First-principles data

* tetragonal SrB2S4 (#87): rSCAN (remark: doubtful: it includes the strain energy of another functional's geometry) energy relative to the R-3 structure 53.89 meV/atom